Calculated properties

Q: What does r2SCAN+rVV10 give for GaCl2F (space group P-1)?
A: The volume of the unit cell is 330.2 Å³ and the number of formula units Z is 4.

Q: What does WC give for LiTaOsPb (space group F-43m)?
A: The unit cell volume (Z = 4) is 260.9 Å³ and the volume per atom is 16.30 Å³.